| compound | symmetry | functional | result |
|---|---|---|---|
| monoclinic Fe3Co2Pt4Ni3 | P2/m, no. 10 | PET-OMat-S (machine-learned potential) | conventional cell volume (12 atoms) 154.1 Å³ |
| monoclinic Tl2Se3Cl2 | C2, no. 5 | r²SCAN+rVV10 | conventional cell volume (14 atoms) 414.1 Å³ |
| orthorhombic Ge2N2O | Cmc21, no. 36 | PET-MAD-S 1.6 (machine-learned potential) | conventional cell volume (20 atoms) 274.8 Å³ |
| Nb3B4 | Immm | DFT-r2SCAN | conventional cell volume 146.4 Å³; number of formula units Z 2 |
| LuAsSe | P4/nmm | r²SCAN+rVV10 | conventional cell volume (6 atoms) 124.8 Å³ |
| orthorhombic RuNbO4 | Cmmm, no. 65 | DFT-PBEsol | conventional cell volume (Z = 2) 132.4 Å³ |
| triclinic C16H30Si2 | P-1, no. 2 | PET-OMAD-S+D3(BJ) (machine-learned potential) | conventional cell volume (48 atoms) 414.1 Å³; volume per atom 8.627 Å³ |
| CdZnSeTe | R3m | DFT-r2SCAN | conventional cell volume (hexagonal axes) 344.8 Å³; number of formula units Z 3; volume per atom 28.74 Å³ |
| orthorhombic Zn2C | Pnnm, no. 58 | PET-MAD-S 1.6 (machine-learned potential) | conventional cell volume (6 atoms) 74.16 Å³ |
| rhombohedral Sc3Mg8 | R-3m, no. 166 | DFT-r2SCAN | conventional cell volume (hexagonal axes) 747.1 Å³; number of formula units Z 3 |
| tetragonal SnTeS | P42mc, no. 105 | vdW-DF3-opt2 | conventional cell volume 182.7 Å³; number of formula units Z 2 |
| MoPt2-type VPt2 | - | PET-OMAD-S (machine-learned potential) | conventional cell volume 84.91 Å³; number of atoms in the cell 6 |
| cubic TiRh3 | Pm-3m, no. 221 | DFT-HSE06 | conventional cell volume (Z = 1) 54.96 Å³ |
| monoclinic LuHOSe | P21/m, no. 11 | DFT-HSE06 | conventional cell volume 128.6 Å³; number of atoms in the cell 8 |
| rhombohedral BaTiO3 | R3m | revPBE | conventional cell volume (hexagonal axes) 208.5 Å³; number of formula units Z 3; volume per atom 13.90 Å³ |
| monoclinic ordered Cd0.6Zn0.4Se0.8Te0.2 | Cm, no. 8 | DFT-r2SCAN | conventional cell volume 547.9 Å³; number of atoms in the cell 20; volume per atom 27.40 Å³ |
| trigonal AlBiO4 | P3121, no. 152 | r²SCAN+D4 | conventional cell volume 267.0 Å³; number of atoms in the cell 18; volume per atom 14.83 Å³ |
| monoclinic Li4Ni3Co3Sn2O16 | Cm, no. 8 | r²SCAN+U | conventional cell volume 535.9 Å³; number of atoms in the cell 56 |
| Nd4InSbS9 | P43212 | r²SCANh | conventional cell volume 2916 Å³; number of formula units Z 8; volume per atom 24.30 Å³ |
| HfZrTiSiO8 | Imm2 | DFT-PBEsol | conventional cell volume 258.8 Å³; number of atoms in the cell 24 |
| tetragonal CsNaCdTe2 | I-4m2, no. 119 | DFT-PBEsol | conventional cell volume 350.1 Å³; number of atoms in the cell 10 |
| HfFe4Ag | F-43m | DFT-r2SCAN | conventional cell volume 337.6 Å³; number of atoms in the cell 24; volume per atom 14.07 Å³ |
| orthorhombic LaYNiO4 | Cmc21, no. 36 | r²SCAN+U | conventional cell volume 363.7 Å³; number of formula units Z 4 |
| cubic Rb2HgF6 | Fm-3m, no. 225 | DFT-PBEsol | conventional cell volume (Z = 4) 650.0 Å³ |
| triclinic C20H28N6O6S2 | P-1, no. 2 | r²SCAN+rVV10 | conventional cell volume 581.6 Å³; number of formula units Z 1 |
| tetragonal SrCa2BiN | P4/mmm, no. 123 | r²SCAN+rVV10 | conventional cell volume (Z = 1) 124.0 Å³ |
| Tl3AsS3 | R3m | LAK | conventional cell volume (hexagonal axes) 634.2 Å³; number of atoms in the cell 21 |
| monoclinic Cs3CoCl7 | P21/c, no. 14 | r²SCAN+U+rVV10 | conventional cell volume 662.0 Å³; number of formula units Z 2; volume per atom 30.09 Å³ |
| rhombohedral Ag7ZnF12 | R-3, no. 148 | DFT-r2SCAN | conventional cell volume (hexagonal axes) 1221 Å³; number of formula units Z 3; volume per atom 20.35 Å³ |
| Hf2InC MAX phase | P63/mmc | RPBE | conventional cell volume 145.8 Å³; number of formula units Z 2 |
| cubic TiTaVIr | F-43m, no. 216 | DFT-r2SCAN | conventional cell volume (Z = 4) 244.8 Å³ |
| tetragonal LaNiAl6 | P4/mmm, no. 123 | DFT-r2SCAN | conventional cell volume 148.6 Å³; number of atoms in the cell 8 |